Simulation summary

rev-vdW-DF2 run on MnBr2 (P-3m1) (remark: in its own antiferromagnetic order) finished: net magnetic moment = 0.00 μB/formula unit
r2SCAN run on FeTaGe (Pnma) finished: net magnetic moment = 0.00 μB/formula unit
r2SCAN run on YbLa2Sb4 (P-4m2) (remark: the magnetic order is undecided) finished: net magnetic moment = 0.30 μB/formula unit
r2SCAN run on perovskite-type VCdO3 (remark: the magnetic order is undecided) finished: net magnetic moment = 1.0 μB/formula unit
r2SCAN run on CoFe4B2P (I4/mcm) finished: net magnetic moment = 9.38 μB/formula unit
r2SCAN+rVV10 run on LaCaNaH6 (P-6) finished: net magnetic moment = 0.00 μB/formula unit
r2SCAN run on Ba3(BO3)As (P63/mmc) finished: net magnetic moment = 0.00 μB/formula unit
r2SCAN+rVV10 run on rock-salt ScBi (Fm-3m) finished: net magnetic moment = 0.00 μB/formula unit
r2SCAN+rVV10 run on PuCs3Cl7 (Cm) finished: net magnetic moment = 4.00 μB/formula unit
r2SCAN run on CrCuO3 (Cc) (remark: another spin order may be lower) finished: net magnetic moment = 2.98 μB/formula unit
PBEsol+SOC run on PdPt6Fe (P4/mmm) finished: net magnetic moment = 4.34 μB/formula unit
r2SCAN+D4 run on TaXeF7 (P2_1) finished: net magnetic moment = 0.00 μB/formula unit
r2SCAN+U run on RhFeCa2O6 (P2_1/c) finished: net magnetic moment = 0.00 μB/formula unit
rVV10 run on H4FeMnO4 (P2/m) (remark: not the ground state) finished: net magnetic moment = 9.0 μB/formula unit
PBEsol run on LiFeMn2O6 (R3) finished: net magnetic moment = 1.0 μB/formula unit
MS-PBEl run on Fe4LaCaGe4 (P4/mmm) (remark: another spin order may be lower) finished: net magnetic moment = 9.28 μB/formula unit
LDA run on CuNd2O4 (I4/mmm) (remark: other calculations of this phase find no net moment) finished: net magnetic moment = 5.58 μB/formula unit
r2SCAN run on NpLa4S5 (I4/m) finished: net magnetic moment = 0.00 μB/formula unit
r2SCAN run on Cu3PdZr4 (Cm) finished: net magnetic moment = 0.00 μB/formula unit
r2SCAN+rVV10 run on CrSc2FeN4 (C2) finished: net magnetic moment = 0.00 μB/formula unit
r2SCAN run on Al9Ir3Th2 (Cmcm) finished: net magnetic moment = 0.00 μB/formula unit
LAK run on brannerite-type V2CuO6 (C2/m) (remark: not the ground state) finished: net magnetic moment = 1.00 μB/formula unit
PBE run on BiPdTe3 (R3m) finished: net magnetic moment = 0.00 μB/formula unit
r2SCAN+U run on FeOsO4 (P2/c) finished: net magnetic moment = 2.00 μB/formula unit